First-principles data

* Sc₅CoAl₄ (space group P4/mmm): DFT-r2SCAN bulk modulus 84 GPa
* TlScF6 (space group R-3): DFT-r2SCAN bulk modulus 18 GPa